When YVB4 (space group Cmmm) is calculated with r2SCAN, the volume of the unit cell is 240.0 Å³, the number of formula units Z is 4 and the volume per atom is 10.00 Å³.